{"formula": "Hf4GaC2", "sg": "Cmcm", "xc": "DFT-r2SCAN", "shear modulus G [GPa]": 117, "Young's modulus [GPa]": 287}
{"formula": "ScNi2Zn3", "sg": "P6/mmm", "xc": "DFT-r2SCAN", "electronic DOS at the Fermi energy [per eV per atom]": 0.59}